Simulation summary

r²SCAN+rVV10 run on Rb₂SiCl₆ (No. 225) finished: nearest-neighbour bond length d(Si–Cl) = 2.23 Å, nearest-neighbour bond length d(Rb–Cl) = 3.45 Å
GGA-PBEsol run on Os₅Y₂P₂ (No. 123) finished: K_0 = 214 GPa